We ran r2SCAN on A15 AlMo₃ (100) (top layer Mo, then Mo₂Al and, on the other side, top layer Mo₂Al, then Mo) and found that its surface energy averaged over both terminations is 3.00 J/m2 and its directionally averaged mean tensile surface stress f is 2.5 N/m.
We ran r2SCAN on GaIn₇O₁₂ (space group C2/c) (at T = 300 K) and found that its heat-carrier mean free path (median) is 95 nm, its median group velocity vg of the heat carriers is 3.0 km s⁻¹ and its median phonon scattering time for heat-carrying modes is 25 ps.
When Mn on Mg's site in CuMgInTe3 (space group Cm) is calculated with r²SCAN+rVV10 with HSE06 band edges, the unpaired electron count at charge 0 is 5.
When Al₂Ir₆Zn₃Zr (space group Immm) (ε_biax = +1.5% in the (100) plane, all other strains zero) is calculated with HISS, the theoretical bandgap is 0.00 eV.
When CoVO4 (space group C2/m) (at 600 K) is calculated with r²SCAN+U, the lattice thermal conductivity along the a axis is 9.5 W m⁻¹ K⁻¹, the lattice thermal conductivity along [010] is 13 W m⁻¹ K⁻¹ and the lattice thermal conductivity along [001] is 7.5 W m⁻¹ K⁻¹.
We ran r²SCAN+rVV10 on Ba₂CuGa (space group R3m) and found that its layer exfoliation energy is 28.3 meV Å⁻², its E_exf is 123 meV atom⁻¹, its monolayer density of states at the Fermi level is 0.20 per eV per atom, its monolayer band overlap is 0.23 eV and its work function of the layer is 2.41 eV.
When S₂Sc₃ (space group R3̄c) is calculated with r2SCAN, the Bader partial charge averaged over Sc sites is 1.30 e and the Bader partial charge averaged over S sites is -1.95 e.
We ran r2SCAN on Y3PdAg (space group P-1) and found that its ρλ figure of merit along the worst transport axis is 29.2 ×10⁻¹⁶ Ω m².
When Ca₂O₁₂Si₄Zr (space group P2₁/m) is calculated with r²SCAN shifted to the HSE06 gap, the index of refraction for b-polarized light (589 nm) is 1.65, the refractive index at 589 nm approximately along c* is 1.66 and the refractive index at 589 nm in a direction 4° from the a axis is 1.66. Experiment gives Ca2O12Si4Zr (phase not stated) a refractive index of 1.658 (at 589 nm, greatest principal value).
When CoFeRh₂ (space group P4/mmm) is calculated with r2SCAN, the 11 component of the elastic stiffness tensor in Voigt notation is 372 GPa, the 12 component of the elastic stiffness tensor in Voigt notation is 96.1 GPa, the 13 component of the elastic stiffness tensor in Voigt notation is 178 GPa, the 33 component of the elastic stiffness tensor in Voigt notation is 289 GPa, the 44 component of the elastic stiffness tensor in Voigt notation is 136 GPa and the 66 component of the elastic stiffness tensor in Voigt notation is 49.9 GPa.
When MgO₃Si post-perovskite (space group Cmcm) is calculated with r2SCAN, the electron occupation of the 3p subshell per silicon atom is 0.9, the occupied Si 3p band center relative to the valence band maximum is -5.32 eV, the electron occupation of the 2p subshell per oxygen atom is 5.2 and the occupied O 2p band center relative to the valence band maximum is -3.12 eV.
When amorphous Ge22As14Se53Te11 is calculated with r²SCAN+rVV10 (remark: a learned potential made the glass; this method failed its lab check; its conductivities tend to be low), the κAF(100 K) is 0.125 W m⁻¹ K⁻¹, the κAF(150 K) is 0.133 W m⁻¹ K⁻¹, the κAF(200 K) is 0.136 W m⁻¹ K⁻¹, the κAF(250 K) is 0.138 W m⁻¹ K⁻¹, the κAF(400 K) is 0.140 W m⁻¹ K⁻¹ and the κAF(500 K) is 0.141 W m⁻¹ K⁻¹.
We ran HSE06 on CuInY (space group C2/m) and found that its theoretical bandgap is 0.00 eV.
When Hg₂Mg₃Se₅ (space group I4̄m2) is calculated with HSE06, the theoretical bandgap is 1.41 eV.
When GaIn₃SSeTe₂ (space group Cm) is calculated with HSE06+D3(BJ), the theoretical bandgap is 1.13 eV.
When Al₃O₆Sn (space group R3̄) is calculated with r2SCAN, the total magnetic moment per atom is 0.00 μ_B/atom.
We ran r2SCAN on Ca₃HfPt₄ (space group P4/mmm) and found that its atomic volume is 20.4 A^3/atom.
When Cs5Cr2S6 (space group P1) is calculated with r²SCAN+rVV10, the Bader partial charge averaged over Cs sites is 0.80 e, the Bader partial charge averaged over Cr sites is 1.34 e and the Bader partial charge averaged over S sites is -1.11 e.
When MgO₆OsRh (space group P4₂nm) is calculated with r²SCAN shifted to the HSE06 gap, the zero-frequency electronic refractive index is 4.47, the high-frequency dielectric constant ε∞ is 20.0, the n(589 nm) is 2.50, the zero-frequency electronic birefringence Δn(0) is 0.252, the birefringence Δn at 589 nm is 0.033 and the direct optical absorption onset E_onset at 1 μm⁻¹ is 0.80 eV.
When PtO2 (space group Cmce) is calculated with r²SCAN+rVV10, the electron effective mass m* is 1.00 m0.
When Ba2Ru2O7 (space group Fd-3m) is calculated with r2SCAN, the total magnetic moment per atom is 0.03 μ_B/atom.
We ran r2SCAN on Cu(NO3)2 (space group Pmn21) and found that its electric field gradient Vzz at Cu is -13.1 ×10²¹ V/m², its EFG asymmetry (Cu) is 0.35, its size of the Cu NMR quadrupolar coupling CQ is 69.6 MHz and its highest pure quadrupole resonance frequency of copper is 35.5 MHz.
We ran r²SCAN+rVV10 on Y5Al2Sb2 (space group Cmce) and found that its size of the Sb NMR quadrupolar coupling CQ is 21.7 MHz and its highest pure quadrupole resonance frequency of antimony is 6.40 MHz.
We ran r2SCAN on AuGeInS₂Se₂ (space group C2) (+0.8% axial strain in the [100] direction) and found that its atomic volume is 24.8 A^3/atom.